Calculated properties

PET-MAD-S 1.6 (machine-learned potential) predicts that Zn₅Ti (space group Cmmm, orthorhombic) (remark: without LO-TO splitting) has a maximum zone-center phonon frequency (no LO-TO splitting) of 271 cm-1. r²SCAN + spin-orbit coupling predicts that holes in Mg2AlSbO6 (space group R3) has a S (300 K, doping 1e+18 cm⁻³) of 748 uV/K, a S (300 K, doping 1e+19 cm⁻³) of 550 uV/K, a S (300 K, doping 1e+20 cm⁻³) of 353 uV/K and a S (300 K, doping 1e+21 cm⁻³) of 169 uV/K. r²SCAN gives the beta-TeO₃ (112̄0) surface (terminated by 2 O over O, from the bulk band edges) a VBM depth below vacuum of 10.4 eV. r²SCAN gives MoAcN₃ (space group C2/c, monoclinic) an average Bader charge of Ac of 2.18 e, an average Bader charge of Mo of 2.19 e and an average Bader charge of N of -1.46 e. r²SCAN predicts that Zn₂PtPd (space group Fm3̄m, cubic) has an interband ε2 at 0.5 eV of 63, an interband ε2 at 0.75 eV of 30, an interband ε2 at 1 eV of 13, an interband ε2 at 1.25 eV of 8.9, an interband ε2 at 1.5 eV of 8.4 and an interband ε2 at 2 eV of 9.9. PBEsol+U gives FeBaF₄ (space group Cmc2₁, orthorhombic) (remark: signs depend on the cell's orientation) a piezoelectric constant e15 of -0.05 C/m2, a piezoelectric constant e24 of 0.50 C/m2, a piezoelectric constant e31 of 0.02 C/m2, a piezoelectric constant e32 of -0.18 C/m2 and a piezoelectric constant e33 of -0.43 C/m2. r²SCAN+U predicts that Fe₂CaSi₄O₁₂ (space group C2, monoclinic) has an rms displacement of Ca along the a axis at 298 K of 0.107 Å, a √⟨u_b²⟩ of Ca at 298 K of 0.072 Å, a u_rms of Ca along c at 298 K of 0.083 Å, an rms displacement of Fe along the a axis at 298 K of 0.068 Å, a √⟨u_b²⟩ of Fe at 298 K of 0.068 Å and a u_rms of Fe along c at 298 K of 0.067 Å. r²SCAN+U gives Mn₄Sm₈Ba₅O₂₁ (space group I4/m, tetragonal) a per-axis rms displacement of Ba atoms from equilibrium at 0 K of 0.039 Å, a per-axis rms displacement of Sm atoms from equilibrium at 0 K of 0.030 Å, a per-axis rms displacement of Mn atoms from equilibrium at 0 K of 0.041 Å and a per-axis rms displacement of O atoms from equilibrium at 0 K of 0.061 Å.